First-principles data

compound; space group; functional; remark; result
CuBS2; R3c; r²SCAN; -; unit cell volume (hexagonal axes, 72 atoms) 1278 Å³
CoCuSn2; P-3m1; PBEsol; -; "unit cell volume 69.09 Å³; number of atoms in the cell 4"
Bi3SbS6; Cmc2_1; PET-MAD-S 1.6 (machine-learned potential); -; "unit cell volume 1093 Å³; number of atoms in the cell 40"
UO2(ClO4)2; P-1; r²SCAN+rVV10; -; unit cell volume (Z = 2) 363.0 Å³
Al2TeS4; I4/m; r²SCAN+rVV10; -; unit cell volume (14 atoms) 321.7 Å³
bcc molybdenum; -; PBEsol; -; "unit cell volume 30.73 Å³; number of atoms in the cell 2"
scandium sesquioxide (Sc2O3); R-3c; PBE; -; "unit cell volume (hexagonal axes) 358.7 Å³; number of formula units Z 6; volume per atom 11.96 Å³"
CuAl3As2Se2; P-4m2; PBEsol; -; "unit cell volume 176.4 Å³; number of atoms in the cell 8; volume per atom 22.05 Å³"
Bi2AsTe; R-3m; r²SCAN; -; "unit cell volume (hexagonal axes) 361.5 Å³; number of atoms in the cell 12"
Ra4GdIr3O12; R-3m; r²SCAN; -; unit cell volume (hexagonal axes, Z = 3) 919.8 Å³
magnesium ferrite (MgFe2O4); R-3m; r²SCAN; -; "unit cell volume (hexagonal axes, 21 atoms) 235.4 Å³; volume per atom 11.21 Å³"
TaNbC2; P-6m2; r²SCAN; -; unit cell volume (4 atoms) 52.18 Å³
KAuBiBr; C2/m; optB86b-vdW; -; unit cell volume (16 atoms) 514.4 Å³
SrPdCuGa; R3m; r²SCAN; -; unit cell volume (hexagonal axes, Z = 3) 259.6 Å³
SrIrIn; Pnma; MACE-MPA-0 (machine-learned potential); -; "unit cell volume 294.4 Å³; number of atoms in the cell 12"
Pb3Se2Te; P-3m1; PBEsol; -; unit cell volume (Z = 1) 179.9 Å³
manganese monophosphide (MnP); Pnma; r²SCAN; doubtful; "unit cell volume 96.13 Å³; number of formula units Z 4"
PtCo3Al4; P4/mmm; r²SCAN; -; unit cell volume (8 atoms) 96.27 Å³
Sb2Te2Se; Cm; BEEF-vdW; -; "unit cell volume 671.9 Å³; number of atoms in the cell 20"
CoGa8Sn7F40; C2; r²SCAN; -; "unit cell volume 1592 Å³; number of formula units Z 2"
Li2W3O9; P-3m1; PBEsol; -; "unit cell volume 171.1 Å³; number of atoms in the cell 14"
ordered Zr0.25Hf0.75Si2; C222; PBEsol; -; "unit cell volume 380.7 Å³; number of atoms in the cell 24"
MgZnSeTe; Cc; HSE06; -; "unit cell volume 445.9 Å³; number of formula units Z 4"
Co4NiCu5; P3m1; PBEsol; -; "unit cell volume 108.6 Å³; number of atoms in the cell 10"
Fe4Co3Ni; I4/mmm; r²SCAN; -; "unit cell volume 183.3 Å³; number of formula units Z 2"
hP12-WB2; P63/mmc; HSE06; -; unit cell volume (Z = 4) 108.7 Å³
Cu3AuI4; P-43m; r²SCAN+rVV10; -; "unit cell volume 225.8 Å³; number of atoms in the cell 8"
β-oxalic acid (C2H2O4); -; r²SCAN+D3(BJ); doubtful; "unit cell volume 146.1 Å³; number of atoms in the cell 16"
TiMoSe4; P-6m2; PBE+D3(BJ); -; "unit cell volume 121.8 Å³; number of atoms in the cell 6; volume per atom 20.30 Å³"
AgZn2GaTe4; I-42m; HSE06+D3; -; "unit cell volume 453.8 Å³; number of formula units Z 2; volume per atom 28.36 Å³"
ordered Mg0.25Cd0.75B2; P6/mmm; HSE06; -; "unit cell volume 127.4 Å³; number of atoms in the cell 12"
CuGe4P3; P222_1; r²SCAN; -; unit cell volume (16 atoms) 321.1 Å³